First-principles data

formula, symmetry, system, functional, remark, result
"cubic AlP (111)A deposited on cubic GaAs (111)B, lattice match 3", -, -, r2SCAN+rVV10, not checked against measurements, valence offset (film less substrate) -1.19 eV
PdZn2In, P63/mmc, -, r2SCAN meta-GGA, -, shear modulus 22.8 GPa; Young's modulus 63.7 GPa; Poisson ratio 0.40; density 8.47 g/cm³; hydrostatic bulk modulus 101 GPa; universal anisotropy index 2.5
delafossite CuSmO2, -, -, r2SCAN meta-GGA, 4f levels left out, energy above hull 35 meV/atom; density 6.20 g/cm³
SrVSeO6, P-31c, at 300 K, r2SCAN meta-GGA, -, median free path (heat carriers) 20 nm; median speed (heat carriers) 3.2 km/s; median lifetime (heat carriers) 6.1 ps
PtHfSe2Te2, P-3m1, -, DFT-LDA, -, density of states within about 0.4 eV of the Fermi level 0.224 states/eV per atom
CoCrAs2, P-3m1, -, r2SCAN meta-GGA, -, mean Bader basin volume (Cr) 10.9 Å³; mean Bader basin volume (Co) 11.0 Å³; mean Bader basin volume (As) 19.2 Å³
MgAl10O16, R3m, -, a fit to the RPA's screening (on r2SCAN's bands), -, inverse range of the screening 1.46 Å⁻¹
Co2NpCl8, C2/c, -, r2SCAN+U+rVV10, -, mean Bader charge (Co) 1.28 e; mean Bader charge (Np) 2.33 e; mean Bader charge (Cl) -0.61 e
UBaSi2O8, Cmcm, p-type carriers, HSE06+SOC, "The holes are so heavy that they may hop rather than move in bands, which the calculation assumes", Seebeck coefficient at 300 K (doping 1e+18 per cm³) 744 μV/K; Seebeck coefficient at 300 K (doping 1e+19 per cm³) 545 μV/K; Seebeck coefficient at 300 K (doping 1e+20 per cm³) 346 μV/K; Seebeck coefficient at 300 K (doping 1e+21 per cm³) 148 μV/K
Ga3Pd2La, P6/mmm, -, r2SCAN meta-GGA, -, bulk modulus 113 GPa
AuScHg, P63/mmc, -, DFT (PBEsol), -, bulk modulus 107 GPa
Ni6La12Ca, Im-3, -, r2SCAN meta-GGA, -, formation energy -0.2 eV/atom